Simulation summary

At the a calculation of effective masses (r²SCAN on HSE06's structure, without spin-orbit coupling) level, B4C [Cm] shows a distance from the electrons' edge to the other spin's of 0.00 eV, an electrons' distance to the next band at their edge of 1.00 eV, a holes' least distance to the next band, among the states near their edge of 1.15 eV, a hole mass in the lightest direction of 0.37 mₑ, a hole mass in the heaviest direction of 1.26 mₑ and a distance from the holes' edge to the other spin's of 0.00 eV.